Computed values

LaPt3Ge in P4mm, No. 99 by r2SCAN meta-GGA => volume of the unit cell 96.79 Å³, number of formula units Z 1
Pb3SnO4 in Pm, No. 6 by DFT-LDA => unit-cell volume 142.3 Å³, number of formula units Z 1